First-principles data

- Mg4O5V (C2/m): r2SCANh band gap by r2SCANh 3.20 eV, excess of the least direct gap over the band gap by r2SCANh 0.09 eV